Zn6Au4Y in P-6m2; r²SCAN; elastic constant (C11): 118 GPa; elastic constant (C12): 96.6 GPa; elastic constant (C13): 103 GPa; elastic constant (C33): 141 GPa; elastic constant (C44): 20.0 GPa
Pt4PdMn5(100) in C2/m; r²SCAN; work function: 4.4 eV
PuHgBaTe3 in P21/m; r2SCAN+rVV10; states at Fermi level with spin-orbit coupling: 0.27 per eV per atom
bismuth zinc titanate in I4mm; r²SCAN; energy above hull: 50 meV/atom; cohesive energy: 4.72 eV/atom; density: 7.82 g/cm³; formation energy with spin-orbit coupling: -1.848 eV/atom
MoW7Se16 in P-6m2, Re at the W position (ReW), site 3k at 0.83 0.17 0.5; r2SCAN+rVV10 with HSE06 band edges; unpaired electrons (charge +1): 0.00; unpaired electrons (charge 0): 1; unpaired electrons (charge -1): 0.00
SiGe (Ge fraction 0.875)/SiGe (Ge fraction 0.625) interface, strained to Si0.5Ge0.5 (001); HSE06 with spin–orbit coupling; electron barrier from the first layer into the second: -0.102 eV; hole barrier from the first layer into the second: 0.261 eV; calculated first layer's gap: 0.777 eV; calculated second layer's gap: 0.936 eV
Hf2Co2Ir2ZnAl in P-4m2; r²SCAN (remark: metallic, and in good metals electrons carry most of the heat); bulk over shear modulus: 2.46; longitudinal sound speed: 4.69 km/s; transverse sound speed: 2.41 km/s; mean sound speed: 2.70 km/s; Debye temperature: 327 K; minimum lattice thermal conductivity: 0.88 W/(m K)
Pt2Co6SiGe3 in P3m1; PET-OMat-S (machine-learned potential); formation energy: -0.2 eV/atom
AlB2N2P in I-4m2, -3% uniaxial strain along [110]; r²SCAN; lowest optical phonon at the zone centre (negative if imaginary): 286.6 cm⁻¹; mean lattice thermal conductivity at 300 K: 62.83 W/(m K); lattice thermal conductivity across the c axis at 300 K: 70.18 W/(m K); mean lattice thermal conductivity at 300 K with a single isotope of each element: 64.85 W/(m K)
sodium azide in R-3m; G0W0+BSE; binding energy of the lowest direct exciton: 4.024 eV; refractive index at 589 nm with excitons: 1.568; vs experimental value: refractive index 1.38 (in the basal plane)
Na3Sr2TaS6 in C2/m; r²SCAN; energy above hull: 47 meV/atom; cohesive energy: 4.39 eV/atom; density: 3.64 g/cm³; formation energy with spin-orbit coupling: -1.677 eV/atom
HoHSe in P-6m2; HSE06 (remark: 4f levels left out); calculated least direct gap: 2.73 eV
AlZnPS in R3m; HSEsol; calculated least direct gap: 3.03 eV; density: 3.27 g/cm³; energy above competing phases: -5 meV/atom
InScS2 in R-3m; MACE-MPA-0 (machine-learned potential); elastic constant C44: 17.14 GPa; Poisson's ratio (Hill average): 0.252; longitudinal speed of sound in a polycrystal: 4.121 km/s; transverse speed of sound in a polycrystal: 2.373 km/s; elastic Debye temperature: 275.7 K
Ba2H3Br in P-3m1; r²SCAN; hole mass (in the ab plane): 0.33 m_e; hole mass (along c): 32 m_e
Mg4TeSe3 in R3m; r2SCAN+rVV10; bulk modulus: 47 GPa